DFT results

r²SCAN gives FePd$_{14}$Zn (Amm2) a computed band gap of 0.00 eV.